Simulation summary

compound; symmetry; method; refractive index at long wavelengths; electronic permittivity; refractive index at 589 nm; birefringence at long wavelengths; birefringence at 589 nm; onset of direct absorption at 1 per μm [eV]
YbTaF7; P2_1/m; r²SCAN shifted to the HSE06 gap with spin–orbit coupling; 2.43; 5.92; 0.00; 0.225; 0.000; 1.37